Calculated properties

Formula & Space group & Method & Result \\
\hline
Ga$_2$TiMg$_5$ & C222 & SOGGA & unit cell volume 302.7 Å³; number of formula units Z 2; volume per atom 18.92 Å³ \\
MgBe5B4O12 & P2/m & DFT (PBEsol) & unit cell volume 161.0 Å³; number of atoms in the cell 22 \\
VNb$_5$HfN$_7$ & I4mm & MACE-MPA-0 (machine-learned potential) & unit cell volume (Z = 2) 304.5 Å³ \\
Ni2PCl & P3m1 & DFT (PBEsol) & unit cell volume (4 atoms) 58.85 Å³; volume per atom 14.71 Å³ \\